Computed values

cubic perovskite rubidium cadmium fluoride / HSE06 hybrid DFT / unit-cell volume (Z = 1) 88.53 Å³
KTlIn2I4 in P2/m / r²SCAN+rVV10 / unit cell volume (Z = 1) 334.9 Å³
Li2LaGaO4 in I-42m, no. 121 / DFT (PBEsol) / unit cell volume 182.2 Å³ / number of atoms in the cell 16
LiZn2Pt in Fm-3m / SCAN / unit-cell volume (Z = 4) 213.7 Å³ / volume per atom 13.36 Å³
MnRuGa2 in P4/mmm, no. 123 / DFT (PBEsol) / volume of the conventional unit cell 52.74 Å³ / number of formula units Z 1
TeSe2O6 in P2_1/c, no. 14 / HSE06 hybrid DFT / volume of the conventional unit cell (18 atoms) 304.2 Å³
cubic germanium selenide / DFT (PBEsol) / unit cell volume (Z = 4) 171.4 Å³ / volume per atom 21.42 Å³
PaPuGe2O8 in I-4m2, no. 119 / r2SCAN meta-GGA / volume of the unit cell (Z = 2) 328.6 Å³ / volume per atom 13.69 Å³
Co8Pt16BP3 in P4/mmm, no. 123 / r2SCAN meta-GGA / unit cell volume (Z = 1) 393.4 Å³
AgPt3Au2 in C2, no. 5 / MACE-MPA-0 (machine-learned potential) / unit-cell volume (12 atoms) 199.9 Å³
Ba2Sr3CaO6 in C2, no. 5 / rigid-ion Morse (force field) / unit cell volume (24 atoms) 422.9 Å³
InAlB2As4 in Pmm2, no. 25 / PET-OMat-S (machine-learned potential) / unit cell volume 157.5 Å³ / number of atoms in the cell 8
Pb2OSe in P4/nmm, no. 129 / r2SCAN meta-GGA / conventional cell volume (8 atoms) 200.3 Å³
LiCo2Si in Fm-3m, no. 225 / SevenNet-0 (machine-learned potential) / volume of the conventional unit cell (Z = 4) 164.4 Å³
CoMnAs2 in Pmn2_1, no. 31 / DFT (PBE) / conventional cell volume 110.7 Å³ / number of formula units Z 2
K2AlTlI6 in R3, no. 146 / PET-OMat-S (machine-learned potential) / unit-cell volume (hexagonal axes) 1337 Å³ / number of atoms in the cell 30
VMoO5 (vanadyl molybdate) in P4/n, no. 85 / DFT-LDA / volume of the conventional unit cell (14 atoms) 176.5 Å³
WAl5 in P6322 / rSCAN / volume of the unit cell (Z = 2) 181.0 Å³
MnSi2 (manganese disilicide) in P6_422, no. 181 / HSE06 hybrid DFT / cell volume (Z = 3) 102.7 Å³
Pd6CuSb in P4/mmm, no. 123 / r2SCAN meta-GGA / unit cell volume (8 atoms) 121.4 Å³
Sn3GeSe8 in P2/m, no. 10 / r²SCAN+rVV10 / unit cell volume 306.0 Å³ / number of formula units Z 1
KRh3B2 in P6/mmm, no. 191 / r2SCAN meta-GGA / volume of the unit cell (Z = 1) 80.04 Å³ / volume per atom 13.34 Å³
MoReS3Se in P3m1, no. 156 / r²SCAN+rVV10 / cell volume 110.1 Å³ / number of formula units Z 1 / volume per atom 18.35 Å³
V3Al in P4/mmm, no. 123 / MACE-MPA-0 (machine-learned potential) / unit-cell volume (Z = 1) 55.10 Å³